{"compound": "RhKSe2", "space_group": "R-3m", "system": "temperature: 300", "method": "self-consistent phonons (a learned potential corrected by r2SCAN+rVV10, on DFT's structure as the potential relaxed it when warm)", "SCPH lattice vibrational free energy at room temperature (r2SCAN-corrected machine-learned force field) [meV per atom]": -23.4, "vibrational entropy at room temperature from SCPH with an r2SCAN-corrected machine-learning potential [J/(mol K)]": 134.4, "dynamical stabilization temperature (SCPH, r2SCAN-corrected potential) [K]": 0.0, "σ^A (300 K, SCPH, r2SCAN-corrected MLIP, no zero-point motion)": 0.19}
{"compound": "ordered Sr0.75Ca0.25O", "space_group": "Pm-3m", "system": "temperature: 300", "method": "self-consistent phonons (a learned potential corrected by r2SCAN, on DFT's structure as the potential relaxed it when warm)", "SCPH lattice vibrational free energy at room temperature (r2SCAN-corrected machine-learned force field) [meV per atom]": 5.0, "vibrational entropy at room temperature from SCPH with an r2SCAN-corrected machine-learning potential [J/(mol K)]": 52.0, "dynamical stabilization temperature (SCPH, r2SCAN-corrected potential) [K]": 0.0, "σ^A (300 K, SCPH, r2SCAN-corrected MLIP, no zero-point motion)": 0.25}
{"compound": "HgGaGeSi4As3", "space_group": "P1", "system": "temperature: 300", "method": "self-consistent phonons (a learned potential corrected by r2SCAN+rVV10, on DFT's structure as the potential relaxed it when warm)", "SCPH lattice vibrational free energy at room temperature (r2SCAN-corrected machine-learned force field) [meV per atom]": -4.7, "vibrational entropy at room temperature from SCPH with an r2SCAN-corrected machine-learning potential [J/(mol K)]": 296, "dynamical stabilization temperature (SCPH, r2SCAN-corrected potential) [K]": 0.0, "σ^A (300 K, SCPH, r2SCAN-corrected MLIP, no zero-point motion)": 0.18}
{"compound": "Ag7CuMg8Sb8", "space_group": "C2", "system": "temperature: 300", "method": "self-consistent phonons (a learned potential corrected by r2SCAN+rVV10, on DFT's structure as the potential relaxed it when warm)", "SCPH lattice vibrational free energy at room temperature (r2SCAN-corrected machine-learned force field) [meV per atom]": -45.0, "vibrational entropy at room temperature from SCPH with an r2SCAN-corrected machine-learning potential [J/(mol K)]": 972, "dynamical stabilization temperature (SCPH, r2SCAN-corrected potential) [K]": 0.0, "σ^A (300 K, SCPH, r2SCAN-corrected MLIP, no zero-point motion)": 0.31}